DFT results

According to r²SCAN, ytterbium(II) chloride (YbCl2) (space group Pbca) has a volume of the unit cell of 591.4 Å³, a number of formula units Z of 8 and a volume per atom of 24.64 Å³.
According to LDA, MgLa2S4 (space group Fd-3m) has a volume of the unit cell (56 atoms) of 1526 Å³.
According to GFN1-xTB (tight binding), Al3P2As (space group P6_3mc) has a volume of the unit cell of 257.4 Å³ and a number of atoms in the cell of 12.
According to rev-vdW-DF2, InTeBr (space group C2/m) has a volume of the unit cell (12 atoms) of 389.0 Å³.
According to PET-OMat-S (machine-learned potential), Hf3TiC2N2 (space group Cmmm) has a volume of the unit cell of 186.2 Å³ and a number of formula units Z of 2.
According to r2SCAN+rVV10, W3SSe5 (space group P3m1) has a volume of the unit cell of 182.5 Å³ and a number of formula units Z of 1.
At the SevenNet-0 (machine-learned potential) level, Gd3YO4F4 (space group Cm) shows a volume of the unit cell (24 atoms) of 336.2 Å³.
According to GGA-PBEsol, simple cubic tin (remark: doubtful) has a volume of the unit cell (1 atom) of 27.93 Å³ and a volume per atom of 27.93 Å³.
According to r²SCAN, K2PdS2 (space group Pbam) has a volume of the unit cell (10 atoms) of 244.4 Å³.
According to r²SCAN, Mg5S2Te3 (space group I-4m2) has a volume of the unit cell of 575.6 Å³ and a number of formula units Z of 2.
At the GGA-PBEsol level, HfMoTi2O8 (space group Pmmm) shows a volume of the unit cell (Z = 1) of 133.5 Å³ and a volume per atom of 11.12 Å³.
According to r2SCAN+rVV10, BaHf2SnO6 (space group Cm) has a volume of the unit cell of 287.8 Å³ and a number of formula units Z of 2.
According to r²SCAN, CsLuTi2O6 (space group Amm2) has a volume of the unit cell (20 atoms) of 255.1 Å³.
According to mBEEF, Be2ZnCdSe4 (space group I-4) has a volume of the unit cell of 337.7 Å³ and a number of formula units Z of 2.
According to HSE06+D3(BJ), AlGaS2I2 (space group Pc) has a volume of the unit cell of 336.7 Å³, a number of formula units Z of 2 and a volume per atom of 28.05 Å³.
At the r²SCAN level, NiAgAl2 (space group Fm-3m) shows a volume of the unit cell of 221.3 Å³ and a number of formula units Z of 4.
According to r²SCAN, MgMn2N2 (space group C2/m) has a volume of the unit cell of 104.9 Å³, a number of formula units Z of 2 and a volume per atom of 10.49 Å³.
At the r²SCAN level, NdPtIn (space group P-62m) shows a volume of the unit cell of 207.5 Å³, a number of atoms in the cell of 9 and a volume per atom of 23.05 Å³.
According to r²SCAN, Ca2Ni17 (space group R-3m) has a volume of the unit cell (hexagonal axes) of 704.5 Å³ and a number of atoms in the cell of 57.
According to r²SCAN, Au2CdGeTe4 (space group I-42m) has a volume of the unit cell (16 atoms) of 505.8 Å³.
At the r²SCAN level, W4CrFePtCu (space group Pma2) shows a volume of the unit cell of 1169 Å³ and a number of formula units Z of 10.
According to GGA-PBEsol, body-centered cubic titanium has a volume of the unit cell (2 atoms) of 33.09 Å³ and a volume per atom of 16.55 Å³.
According to GGA-PBEsol, Nb2C (space group P-3m1) has a volume of the unit cell (Z = 1) of 41.38 Å³.
According to r²SCAN, NaAlTe2 (space group R-3m) has a volume of the unit cell (hexagonal axes, 12 atoms) of 325.6 Å³.